| Compound | Space group | Functional | Remark | Result |
|---|---|---|---|---|
| W(110)–WSSe monolayer (S side down) interface | - | r2SCAN+rVV10 with HSE06 band edges | this method failed a lab check: a barrier's change between two contacts, against spectra | n-SBH 0.655 eV; p-SBH 1.28 eV |
| Ac2AsS | R-3m | r2SCAN meta-GGA | - | surface energy of the most stable facet and termination 0.62 J/m2; WF of the most easily formed facet in its most stable termination 2.15 eV |